DFT results

formula; symmetry; functional; result
TeZr₃; Pm3̄m; DFT-LDA; cell volume V (4 atoms) 82.65 Å³
GeO₆SSr; P312; r2SCAN meta-GGA; "cell volume V 105.7 Å³; number of formula units Z 1"
ordered Cd₀.₂₅Hg₀.₇₅S; Amm2; Stillinger-Weber (force field); "unit-cell volume 435.1 Å³; number of atoms in the cell 16; volume per atom 27.19 Å³"
AlRa₂; C2/m; optB86b-vdW; "cell volume 581.4 Å³; number of formula units Z 4; volume per atom 48.45 Å³"